{"compound": "Pb4 S4 Se1 Sr1", "space_group": "Imm2", "method": "DFT-PBEsol", "shear sound speed (polycrystalline) [km s⁻¹]": 2.080, "Θ_D (elastic) [K]": 231.3}
{"compound": "Li2CoSnS4", "space_group": "Pc", "method": "DFT-r2SCAN", "V_zz(Co) [×10²¹ V/m²]": -1.42, "asymmetry parameter η of the Co EFG tensor": 0.67, "magnitude of the Co quadrupole coupling constant [MHz]": 14.4, "highest zero-field quadrupole resonance frequency of the Co nuclei [MHz]": 2.93, "V_zz(Sn) [×10²¹ V/m²]": -0.75, "asymmetry parameter η of the Sn EFG tensor": 0.20}
{"compound": "(001) As2 Ga2 Rb3 surface", "space_group": "Immm", "method": "DFT (LDA)", "work function φ [eV]": 1.72}
{"compound": "(100) Ni6 Se1 Sn1 Te1 surface", "space_group": "I4mm", "system": "7.4 Å thin film", "method": "DFT (LDA)", "work function φ [eV]": 4.67}
{"compound": "Bi₂S₃ (bismuth sulphide)", "space_group": "R3̄m", "system": "electrons as charge carriers", "method": "r2SCAN+SOC", "remark": "The undoped crystal's own electrons and holes change the coefficient by 10 μV/K or more up to 10¹⁸ per cm³ at 600 K and up to 10¹⁹ at 900 K, and the second set's often at heavier doping and lower temperature too. Those values hang on the gap, and on giving electrons and holes the same relaxation time. r2SCAN usually makes a gap too narrow. HSE06 gives these bands a gap of 0.61 eV", "peak τ-scaled power factor σS²/τ at 300 K [×10¹⁰ W/(m K² s)]": 2.8, "peak τ-scaled power factor σS²/τ at 600 K [×10¹⁰ W/(m K² s)]": 8.3, "peak τ-scaled power factor σS²/τ at 900 K [×10¹⁰ W/(m K² s)]": 13}
{"compound": "Ge1 In2 O6 Zn1", "space_group": "R3", "method": "DFT-PBEsol", "cell parameter a [Å]": 5.287, "cell length c [Å]": 13.93, "D_calc [g cm⁻³]": 6.853, "nearest-neighbor distance averaged over all atoms [Å]": 1.972}
{"compound": "(100) Cl1 Hg1 Tl1 surface", "space_group": "P4/nmm", "system": "4.4 Å thin film", "method": "DFT-PBEsol", "surface electron affinity (EA) [eV]": 3.20}
{"compound": "Ru1 Si2 Y2", "space_group": "C2/m", "method": "DFT-r2SCAN", "modulus of rigidity [GPa]": 66.0, "E [GPa]": 165, "ν": 0.25, "D_calc [g cm⁻³]": 5.63, "incompressibility K [GPa]": 107, "A_U": 0.31}
{"compound": "Hf2 O12 P3 Rb1", "space_group": "R3̄c", "method": "DFT-r2SCAN", "√⟨u²⟩ per Cartesian component for Rb at 0 K [Å]": 0.060, "√⟨u²⟩ per Cartesian component for Hf at 0 K [Å]": 0.028, "√⟨u²⟩ per Cartesian component for P at 0 K [Å]": 0.039, "√⟨u²⟩ per Cartesian component for O at 0 K [Å]": 0.062}
{"compound": "Au1 Sb2 Sr4", "space_group": "R3̄m", "method": "r2SCAN+rVV10", "mean net atomic charge of Sr from Bader analysis [e]": 1.34, "mean net atomic charge of Au from Bader analysis [e]": -1.26, "mean net atomic charge of Sb from Bader analysis [e]": -2.05}
{"compound": "beta′-molybdic anhydride", "system": "Mo-site La (site 2 of 2), substituted fraction x = 1/8", "method": "DFT-HSE06", "calculated energy gap between occupied and unoccupied states [eV]": 1.753, "total magnetic moment per cell [μ_B]": 3, "maximum spin magnetic moment on a single atom [μ_B]": 0.768}
{"compound": "ZrSiO₄ (110) with an Al (100) overlayer", "method": "r2SCAN+rVV10 with HSE06 band edges", "remark": "this method failed a lab check: a barrier's change between two metals on one substrate", "n-type barrier height [eV]": 1.27, "p-type barrier height [eV]": 5.22}